Computed values

beta-NiH
functional: r2SCAN meta-GGA
ε′(633 nm): -4.8
imaginary part of the relative permittivity at 633 nm: 10

tetragonal Ta$_{2}$Ga in P4$_{2}$/mnm, #136
functional: r2SCAN meta-GGA
atomic volume: 16.7 Å3/atom

MnCuZn6 in P4/mmm, +1% biaxial strain in the (001) plane
functional: r2SCAN+rVV10
near-Fermi-level density of states (DOS, window half-width ≈ 0.2 eV): 0.265 states/eV per atom
spin polarization P close to the Fermi level: -27.49 %
largest on-site spin moment: 3.623 μB
average of the two in-plane principal stresses (tension taken as positive): 0.911 GPa

rhombohedral CSe$_{2}$ in R$\bar{3}$c, #167, at 1 GPa
functional: DD-r2SCANH
calculated min. direct gap: 3.848 eV
median energy of optical transitions: 5.395 eV

perovskite SrBiO$_{3}$
functional: r2SCANh
magnetization M: 0.00 Bohr magnetons per atom

trigonal LaMgCuP$_{2}$ in P3m1, #156, n-type carriers
functional: HSE06 + spin-orbit coupling
thermoelectric power at 600 K and a carrier density of 1e+18 cm⁻³: -648 uV/K
thermoelectric power at 600 K and a carrier density of 1e+19 cm⁻³: -450 uV/K
thermoelectric power at 600 K and a carrier density of 1e+20 cm⁻³: -259 uV/K
thermoelectric power at 600 K and a carrier density of 1e+21 cm⁻³: -110 uV/K

orthorhombic ordered In$_{0.5}$Ga$_{0.5}$Sb in Pmc2$_{1}$, #26
functional: DFT (PBEsol)
atomic volume: 31.5 Å3/atom

monoclinic BaTi$_{2}$O$_{4}$ in Cm, #8
functional: r2SCAN+U
atomic volume: 12.9 Å3/atom

orthorhombic Cs$_{2}$As$_{3}$ in Fmmm, #69
functional: evGW0
calculated energy gap: 1.73 eV

stannite Cu$_{2}$ZnSiTe$_{4}$ in I$\bar{4}$2m, #121, silver dopant on a silicon site, 1 in 5
functional: r2SCAN meta-GGA
substitution energy E$_{sub}$: 0.71 eV

trigonal ScTiSbO$_{6}$ in P$\bar{3}$1c, #163, (11$\bar{2}$0) surface, terminated by 2 O over O, from the bulk band edges
functional: r2SCAN meta-GGA
VBM depth below vacuum: 7.75 eV

tetragonal LaAg$_{2}$Zn$_{2}$ in I4/mmm, #139
functional: r2SCAN meta-GGA
n(La 5d) per atom summed over filled states: 2.4
E$_{F}$-referenced center of mass of the occupied La 5d partial DOS: -2.02 eV
n(La 4f) per atom summed over filled states: 0.2
E$_{F}$-referenced center of mass of the occupied La 4f partial DOS: -1.41 eV
n(Ag 4d) per atom summed over filled states: 9.8
E$_{F}$-referenced center of mass of the occupied Ag 4d partial DOS: -5.27 eV